Calculations on non-crystalline gallium-tellurium-sulfur (22 at.% Ga, 53 at.% Te and 25 at.% S) with r2SCAN+rVV10 (remark: a learned potential made the glass; the alloy has partly unmixed) yield a vibrational entropy at 300 K of 5.02 k_B per atom and an E_ZPE of 27.2 meV/atom.
Calculations on non-crystalline gallium-arsenic-selenium (12 at.% Ga, 33 at.% As and 55 at.% Se) with r2SCAN+rVV10 (remark: a learned potential made the glass) yield a vibrational entropy at 300 K of 4.87 k_B per atom and an E_ZPE of 26.9 meV/atom.